First-principles data

* cubic perovskite PbGeO3: DFT-r2SCAN mean Pb Bader volume 17.3 Å3, mean Ge Bader volume 6.1 Å3, mean O Bader volume 11.1 Å3